First-principles data

r2SCAN predicts that Ca2EuSbN (space group P4/mmm) has a net moment of 6.95 μB/formula unit.
r2SCAN predicts that Y3Rh2ZnSn3 (space group #189) has a net moment of 0.00 μB/formula unit.
PBEsol predicts that Sc2AsTe (space group #194) has a net moment of 0.00 μB/formula unit.
r2SCAN gives CrFeAs (space group #189) (remark: not the ground state) a net moment of 5.00 μB/formula unit.
r²SCAN+rVV10 gives LaAl3O6 (space group C2/c) a net moment of 0.00 μB/formula unit.
r²SCAN+rVV10 predicts that RbAlO2 (space group #122) has a net moment of 0.00 μB/formula unit.
r2SCAN predicts that NaI (space group Fm-3m) has a net moment of 0.00 μB/formula unit.
r2SCAN predicts that NbCrP (space group P-62m) has a net moment of 0.00 μB/formula unit.
HSE06 gives Y3CoInS7 (space group #173) (remark: doubtful: the run may have ended in a false, metastable or unconverged electronic or spin state; another spin order may be lower) a net moment of 1.00 μB/formula unit.
HSE06 predicts that K8Bi3Ta5O24 (space group #166) has a net moment of 0.00 μB/formula unit.
WC predicts that MnFe2Al3 (space group #123) has a net moment of 3.08 μB/formula unit.
r2SCAN predicts that Li3B3Te2O12 (space group #230) has a net moment of 0.00 μB/formula unit.
HSEsol gives HgCd7Al8Sb8Te8 (space group #1) a net moment of 0.00 μB/formula unit.
HSE06+D3 predicts that AgZn2InTe4 (space group I-42m) has a net moment of 0.00 μB/formula unit.
r²SCANh gives AuGaS2 (space group Ibam) a net moment of 0.00 μB/formula unit.
r2SCAN predicts that LaPtGe2 (space group #71) has a net moment of 0.00 μB/formula unit.